r2SCAN run on RuOF2 (P2_1) finished: unit cell volume = 183.2 Å³, number of atoms in the cell = 16, volume per atom = 11.45 Å³
LDA run on NaN3 (sodium azide) (R-3m) finished: unit cell volume (hexagonal axes) = 160.1 Å³, number of formula units Z = 3, volume per atom = 13.34 Å³
optB86b-vdW run on Sn4SF6 (R3) finished: unit cell volume (hexagonal axes) = 632.9 Å³, number of formula units Z = 3
PBEsol run on Ge3C5 (P-43m) finished: unit cell volume = 81.64 Å³, number of atoms in the cell = 8
PET-OMat-S (machine-learned potential) run on fluorite-type platinum dialuminide finished: volume of the unit cell (Z = 4) = 211.5 Å³
MS-PBEl run on La6InSe8 (Fm-3m) finished: volume of the unit cell (Z = 4) = 1808 Å³
HSEsol run on Ag8Mg3PdSi4Se16 (P-4m2) finished: volume of the conventional unit cell (Z = 1) = 777.9 Å³
PBEsol run on SrCo3 (R-3m) finished: unit cell volume (hexagonal axes) = 214.9 Å³, number of formula units Z = 3
r2SCAN run on Pd3Ir (Pm-3m) finished: cell volume V (Z = 1) = 58.84 Å³, volume per atom = 14.71 Å³
r2SCAN run on Ta6IrSi (Pm-3) finished: unit cell volume (8 atoms) = 134.6 Å³, volume per atom = 16.82 Å³
r2SCAN run on GaCaAs (Pnma) finished: cell volume (Z = 4) = 280.4 Å³, volume per atom = 23.37 Å³
r2SCAN+SOC run on Hf2AlC MAX phase (P63/mmc) finished: unit cell volume = 132.0 Å³, number of formula units Z = 2